DFT results

## hexagonal In1 Mg1 Tm1 [#189]
GGA-PBE results
remark: 4f moments left out
net magnetic moment: 0.00 μB/formula unit

## Ti2Mo2C3 [C2/m]
DFT-LDA results
net magnetic moment: 0.00 μB/formula unit

## orthorhombic As6 Co4 Ga6 Mn1 O18 Rh1 Sr12 [#21]
GGA-PBEsol results
net magnetic moment: 0.30 μB/formula unit

## tetragonal aluminum arsenate [#109]
GGA-PBE results
net magnetic moment: 0.00 μB/formula unit